Computed values

RbLi₄Sb₄ (space group Immm) / r2SCAN+rVV10 / energy width of the hyperbolic regime 1.80 eV / C* (CIE L*C*h) 6 / L* value 72 / a* value -2 / b* -6 / minimum plasma frequency over polarization directions 2.50 eV
CaHgPb (space group P6₃mc) / r²SCAN / energy width of the hyperbolic regime 0.00 eV / C* (CIE L*C*h) 4 / L* value 85 / a* value -4 / b* 0.00 / minimum plasma frequency over polarization directions 1.99 eV
ScTi₃Fe₈Si₄ (space group Pm3̄m) / r²SCAN / energy width of the hyperbolic regime 0.00 eV / C* (CIE L*C*h) 2 / L* value 78 / a* value 2 / b* -1 / minimum plasma frequency over polarization directions 1.98 eV
SrZnBi₂ (space group I4/mmm) / r2SCAN+rVV10 / energy width of the hyperbolic regime 1.12 eV / C* (CIE L*C*h) 12 / L* value 71 / a* value -2 / b* -12 / minimum plasma frequency over polarization directions 0.71 eV
MgCoB (space group Pnma) / r²SCAN / energy width of the hyperbolic regime 0.00 eV / C* (CIE L*C*h) 8 / L* value 75 / a* value 3 / b* 8 / minimum plasma frequency over polarization directions 1.27 eV
L12 PtCu₃ / r²SCAN / energy width of the hyperbolic regime 0.00 eV / C* (CIE L*C*h) 5 / L* value 83 / a* value 1 / b* 5 / minimum plasma frequency over polarization directions 6.82 eV
Li2PtGe (space group F-43m) / r²SCAN / energy width of the hyperbolic regime 0.00 eV / C* (CIE L*C*h) 32 / L* value 90 / a* value -2 / b* 32 / minimum plasma frequency over polarization directions 7.49 eV
AcSbO (space group P4/nmm) / r2SCAN+rVV10 / energy width of the hyperbolic regime 2.22 eV / C* (CIE L*C*h) 18 / L* value 78 / a* value 7 / b* 16 / minimum plasma frequency over polarization directions 0.69 eV
Ca₂ZnGe₃ (space group P6₃/mmc) / r²SCAN / energy width of the hyperbolic regime 0.00 eV / C* (CIE L*C*h) 3 / L* value 77 / a* value -3 / b* 1 / minimum plasma frequency over polarization directions 0.99 eV
LuPt₂Si₂ (space group I4/mmm) / r²SCAN / energy width of the hyperbolic regime 0.00 eV / C* (CIE L*C*h) 4 / L* value 76 / a* value 1 / b* 4 / minimum plasma frequency over polarization directions 4.80 eV
Sc2ZrTe3 (space group P63/mmc) / r²SCAN / energy width of the hyperbolic regime 0.00 eV / C* (CIE L*C*h) 30 / L* value 62 / a* value 21 / b* 21 / minimum plasma frequency over polarization directions 3.43 eV
Cu₃AlO₂ (space group P3̄m1) / r²SCAN / energy width of the hyperbolic regime 0.91 eV / C* (CIE L*C*h) 9 / L* value 76 / a* value -3 / b* 8 / minimum plasma frequency over polarization directions 0.97 eV
SrPdSi (space group P2₁3) / r²SCAN / energy width of the hyperbolic regime 0.00 eV / C* (CIE L*C*h) 2 / L* value 77 / a* value -2 / b* -1 / minimum plasma frequency over polarization directions 2.56 eV
Ca₂Al₃Si₄ (space group Cmc2₁) / r²SCAN / energy width of the hyperbolic regime 0.00 eV / C* (CIE L*C*h) 1 / L* value 84 / a* value -1 / b* 1 / minimum plasma frequency over polarization directions 2.54 eV
RbSn2Sb2 (space group R-3m) / r2SCAN+rVV10 / energy width of the hyperbolic regime 0.01 eV / C* (CIE L*C*h) 10 / L* value 70 / a* value 4 / b* -9 / minimum plasma frequency over polarization directions 1.40 eV
Ba₂PdAl₇ (space group P4mm) / r²SCAN / energy width of the hyperbolic regime 0.00 eV / C* (CIE L*C*h) 3 / L* value 81 / a* value -1 / b* 3 / minimum plasma frequency over polarization directions 3.16 eV